Within r2SCAN, HfMnPt6 (P4/mmm) is found to have a volume of 16 Å³ per atom.
Within PBEsol, In2Ga5N6Sb (R3m) is found to have a lowest optical phonon at the zone centre (negative if imaginary) of 19.13 cm⁻¹.
Within r2SCAN, Ca4MgGa2 (R-3m) is found to have a states at the Fermi level of 0.63 per eV per atom.
ZnBeTe2 (Pna21) was studied in r2SCAN+rVV10 shifted to the HSE06 gap, where its refractive index at long wavelengths equals 2.66, its electronic permittivity equals 7.10, its refractive index at 589 nm equals 2.85, its birefringence at long wavelengths equals 0.037, its birefringence at 589 nm equals 0.049 and its Abbe number equals 12.
a (21-31)-oriented Sc7BCl12 surface (R3) (Cl-terminated, with ScCl beneath, from the bulk band edges) was studied in r2SCAN, where its surface ionization energy equals 3.1 eV.
Within r2SCAN, the (11-2) surface of Rb2TiIr2WO12 (Cm) is found to have a surface energy of 0.6 J/m².
Within r2SCAN with spin–orbit coupling, C6H9ClN2O6S (P21) is found to have a valence spin splitting of 0.00 meV and a conduction spin splitting of 0.00 meV.
Within r2SCAN, Co4AlGe3 (R3) is found to have a states at the Fermi level of 0.20 per eV per atom.
AgCu7 (P4/mmm) was studied in r2SCAN, where its lowest optical phonon at the zone centre (negative if imaginary) equals 64.87 cm⁻¹.
Within HSE06, ScPt2Si (Cmcm) is found to have a density of states within about 0.4 eV of the Fermi level of 0.199 states/eV per atom, a shear modulus (Hill average) of 84.30 GPa, a Young's modulus (Hill average) of 220.4 GPa, a Poisson's ratio (Hill average) of 0.307, a longitudinal speed of sound in a polycrystal of 4.987 km/s and a transverse speed of sound in a polycrystal of 2.631 km/s.
delta-HfN (under uniaxial strain of +2.4% in the [111] direction, other dimensions fixed) was studied in HISS+SOC, where its density of states within about 0.2 eV of the Fermi level equals 0.249 states/eV per atom, its mean Fermi velocity equals 12.66 10⁵ m/s, its energy relative to the unstrained cell equals 9.278 meV/atom and its uniaxial stress, positive in tension equals 10.73 GPa.
LuLiSTe (R-3m) was studied in PBEsol, where its elastic constant C13 equals 35.25 GPa, its elastic constant C33 equals 79.88 GPa, its elastic constant C44 equals 28.63 GPa, its Poisson's ratio (Hill average) equals 0.329, its longitudinal speed of sound in a polycrystal equals 3.566 km/s and its transverse speed of sound in a polycrystal equals 1.798 km/s.